formula & space group & method & heat capacity Cv at 50 K [J/(mol K)] & heat capacity Cv at 100 K [J/(mol K)] & heat capacity Cv at 200 K [J/(mol K)] & heat capacity Cv at 298 K [J/(mol K)] & heat capacity Cv at 600 K [J/(mol K)] & heat capacity Cv at 1000 K [J/(mol K)] \\
\hline
Al2TeSe2 & I41md & r2SCAN+rVV10 & 40.0 & 70.5 & 101.5 & 113.0 & 121.5 & 123.5 \\
La2CuP2O & C2/m & r²SCAN & 36.0 & 82.2 & 122.4 & 135.6 & 145.8 & 148.2 \\
monoclinic Sn2OF5 & C2/m & r²SCAN & 42.4 & 90.4 & 140.8 & 165.6 & 189.6 & 196.0 \\
LuCu2O4 & C2/c & r²SCAN & 18.9 & 53.9 & 106.4 & 135.1 & 162.4 & 170.1 \\